Compound  Space group  Functional  Result
shandite-type Pb2Rh3S2  -  LDA  unit cell volume (hexagonal axes, Z = 3) 385.0 Å³
SnMgLi2  Fm-3m, cubic  r2SCAN  cell volume 293.4 Å³; number of formula units Z 4
GaAlPd5Cd  I4mm, tetragonal  PET-OMat-S (machine-learned potential)  unit cell volume (Z = 2) 248.6 Å³
TaInBa2O6  P4/mmm, tetragonal  PET-MAD-S 1.6 (machine-learned potential)  volume of the unit cell (10 atoms) 144.2 Å³; volume per atom 14.42 Å³
ScCs2F5  P4/mmm, tetragonal  r2SCAN  cell volume (8 atoms) 184.1 Å³
W5Nb  C2/m, monoclinic  HSE12s  unit-cell volume 192.5 Å³; number of formula units Z 2
MgHg2Te3  P3m1, trigonal  MACE-MPA-0 (machine-learned potential)  unit cell volume (Z = 1) 217.7 Å³; volume per atom 36.28 Å³
Al3Mg3Sb3SO2  Cm, monoclinic  r2SCAN  cell volume 535.0 Å³; number of atoms in the cell 24
Tb5SiSe5  C2/m, monoclinic  r2SCAN+rVV10  cell volume V (Z = 2) 575.7 Å³
RuNi2Co3  P-3m1, trigonal  PBE  unit cell volume (Z = 1) 69.19 Å³
InYN2  Pna2_1, orthorhombic  r2SCAN  volume of the unit cell (Z = 4) 267.0 Å³
BaOHBr  Pnma, orthorhombic  r2SCAN  unit cell volume (Z = 4) 351.0 Å³
KNa3Pa2S6  C2/m  r2SCAN  cell volume 599.5 Å³; number of formula units Z 2
Al2CoNi2FeMn2  P-4m2, tetragonal  PBEsol  cell volume (8 atoms) 91.35 Å³
MgSc6Sn  P-6m2  r2SCAN  volume of the unit cell (Z = 1) 187.4 Å³
B5N3As2  Amm2, orthorhombic  PBEsol  volume of the conventional unit cell 216.7 Å³; number of atoms in the cell 20; volume per atom 10.84 Å³
Ni3IrSc2  R-3m, rhombohedral  SOGGA11  unit cell volume (hexagonal axes, 18 atoms) 273.1 Å³; volume per atom 15.17 Å³
rock salt YbS  -  revTPSS  unit-cell volume 177.3 Å³; number of atoms in the cell 8
SrMg5Te6  C2/m  PBEsol  cell volume (24 atoms) 659.5 Å³
LaIrP  I41md  r2SCAN+rVV10  unit cell volume (Z = 4) 245.3 Å³
PuYK2S4  P2/m, monoclinic  r2SCAN+rVV10  conventional cell volume 209.3 Å³; number of formula units Z 1
BaPO3  Fm-3m, cubic  HSE06  unit cell volume (40 atoms) 470.6 Å³
SiGe  C2/c  r2SCAN  unit cell volume 341.3 Å³; number of atoms in the cell 16; volume per atom 21.33 Å³
ZnCa2N2  I4/mmm, tetragonal  PBE  volume of the unit cell (10 atoms) 162.7 Å³